Simulation summary

SevenNet-0 (machine-learned potential) run on Rb2SrBaBr6 (P21/c) finished: volume of the unit cell (20 atoms) = 845.3 Å³
GGA-PBEsol run on Al3AsSb2 (Cm) finished: volume of the unit cell (Z = 2) = 256.6 Å³
PET-OMAD-S (machine-learned potential) run on ordered CdS0.2Te0.8 (Cm) finished: volume of the unit cell (20 atoms) = 644.2 Å³, volume per atom = 32.21 Å³
MS1 run on Hf4Zr2GaBi2 (Amm2) (remark: doubtful: the cell isn't fully relaxed) finished: volume of the unit cell = 394.1 Å³, number of formula units Z = 2, volume per atom = 21.90 Å³
r2SCAN+D3(BJ)-ATM run on MgScNO (P4/mmm) finished: volume of the unit cell = 41.93 Å³, number of atoms in the cell = 4
r2SCAN+rVV10 run on NpO3F (Cm) finished: volume of the unit cell (10 atoms) = 143.9 Å³
r2SCAN+rVV10 run on C7H6S4 (P21/c) finished: volume of the unit cell (68 atoms) = 843.9 Å³
optPBE-vdW run on NbSn2Se2Te4 (P3m1) finished: volume of the unit cell = 262.5 Å³, number of atoms in the cell = 9
r²SCAN run on Mg2BeZn2Te5 (I-4m2) finished: volume of the unit cell = 584.8 Å³, number of atoms in the cell = 20
GGA-PBEsol run on Co3Pt6Ni2Pd (P-1) finished: volume of the unit cell (Z = 1) = 160.5 Å³, volume per atom = 13.38 Å³
GGA-PBE run on rock-salt ZrN (Fm-3m) finished: volume of the unit cell (Z = 4) = 97.42 Å³, volume per atom = 12.18 Å³
SevenNet-0 (machine-learned potential) run on MgSiN2 (R3m) finished: volume of the unit cell (hexagonal axes, Z = 3) = 133.8 Å³
GGA-PBE run on vacancy-ordered double perovskite Cs2PbCl6 finished: volume of the unit cell = 1270 Å³, number of atoms in the cell = 36
GGA-PBEsol run on BaSrZr2O6 (Fm-3m) finished: volume of the unit cell = 574.3 Å³, number of formula units Z = 4, volume per atom = 14.36 Å³
r²SCAN run on Pd12PtCu6 (R-3) finished: volume of the unit cell (hexagonal axes, Z = 3) = 795.7 Å³
LDA run on SrPb2Te2Se (Immm) finished: volume of the unit cell = 383.5 Å³, number of atoms in the cell = 12, volume per atom = 31.96 Å³
HSE06 run on rosiaite-type CaSb2O6 finished: volume of the unit cell = 120.6 Å³, number of formula units Z = 1, volume per atom = 13.40 Å³
r2SCAN+rVV10 run on Rb3PrTb2Se6 (C2/m) finished: volume of the unit cell (Z = 2) = 746.2 Å³
r²SCAN run on ZnSnO3 (C2/m) finished: volume of the unit cell = 243.9 Å³, number of formula units Z = 4, volume per atom = 12.20 Å³
GGA-PBE run on In2GaP2Sb (P3m1) finished: volume of the unit cell (6 atoms) = 166.4 Å³, volume per atom = 27.73 Å³
PW91 run on VNbCB (R3m) finished: volume of the unit cell (hexagonal axes) = 128.5 Å³, number of formula units Z = 3
r²SCAN run on YFe5Al7 (Imm2) finished: volume of the unit cell = 376.7 Å³, number of formula units Z = 2
GGA-PBEsol run on CsPdH3 (P63/mmc) finished: volume of the unit cell = 175.6 Å³, number of atoms in the cell = 10, volume per atom = 17.56 Å³
r²SCAN run on NaLiCrO4 (Imma) finished: volume of the unit cell (Z = 4) = 310.2 Å³